Computed values

* ordered GeS$_{0.8}$Se$_{1.2}$ (C2/m): r2SCAN+D3(BJ) avg. NN distance at the Ge site (6 neighbors) 2.493 Å